DFT results

N-type conduction in alpha-TiNI in Pmmn, No. 59 was studied in r2SCAN + spin-orbit coupling (remark: The undoped crystal's own electrons and holes change the coefficient by 10 μV/K or more up to 10¹⁹ per cm³ at 300 K, up to 10²⁰ at 600 K and up to 10²⁰ at 900 K, and the second set's often at heavier doping and lower temperature too. Those values, of which some even have their sign reversed, hang on the gap, and on giving electrons and holes the same relaxation time. r2SCAN usually makes a gap too narrow. HSE06 gives these bands a gap of 0.47 eV), where its Seebeck coefficient α for a doping density of 1e+18/cm³ at room temperature equals -46 μV/K, its Seebeck coefficient α for a doping density of 1e+19/cm³ at room temperature equals -124 μV/K and its Seebeck coefficient α for a doping density of 1e+20/cm³ at room temperature equals -59 μV/K. Within PBEsol+DMFT at 600 K with a fixed double counting, paramagnetic, AlMn$_{2}$ in I4/mmm, No. 139 is found to have an energy gap from paramagnetic DMFT of 0.0 eV, a largest DMFT instantaneous on-site magnetic moment (z component) of 3.08 Bohr magnetons and a maximum persistent local magnetic moment along one axis in the paramagnetic state (DMFT) of 2.65 Bohr magnetons. Al$_{12}$CaO$_{19}$ in P6$_{3}$mc, No. 186 was studied in DFT (r2SCAN) (remark: without LO-TO splitting), where its highest phonon wavenumber at q = 0 (without LO–TO splitting) equals 893 cm-1. Within HSEsol, SnZr$_{2}$SrBa$_{2}$O$_{9}$ in P$\bar{3}$m1, No. 164 is found to have a calculated band gap of 5.43 eV.